Computed values

| Compound | Symmetry | Theory | Remark | Result |
|---|---|---|---|---|
| Sn2CuCo5 | No. 25 | MACE-MPA-0 (machine-learned potential) | - | unit cell volume 105.3 Å³; number of formula units Z 1 |
| Ge7Si3C4 | No. 160 | rev-vdW-DF2 | - | unit cell volume (hexagonal axes) 685.4 Å³; number of formula units Z 3 |
| scheelite-type YVO4 | I41/a | PET-MAD-S 1.6 (machine-learned potential) | - | unit cell volume 284.3 Å³; number of formula units Z 4 |
| Sn | No. 225 | PBEsol | doubtful: the k-mesh, or the interpolation on it, may be too coarse | unit cell volume 105.1 Å³; number of atoms in the cell 4; volume per atom 26.27 Å³ |
| AlCaCuSe3 | No. 8 | SevenNet-l3i5 (machine-learned potential) | - | unit cell volume (Z = 2) 310.4 Å³ |
| Nb4ZnGaC2 | P-6m2 | SevenNet-0 (machine-learned potential) | - | unit cell volume (8 atoms) 118.5 Å³ |
| AuNa4RbP2 | No. 166 | HSE03 | - | unit cell volume (hexagonal axes) 626.2 Å³; number of atoms in the cell 24 |
| Al9Rh4Sc11 | No. 65 | r2SCAN | - | unit cell volume 896.6 Å³; number of formula units Z 2; volume per atom 18.68 Å³ |